Computed values

r²SCAN run on monoclinic V2TiAg2Se6 [C2/m] finished: unit-cell volume (22 atoms) = 462.0 Å³, volume per atom = 21.00 Å³
r2SCAN+rVV10 run on tetragonal Ta4N5 [I4/m] finished: unit-cell volume (18 atoms) = 199.6 Å³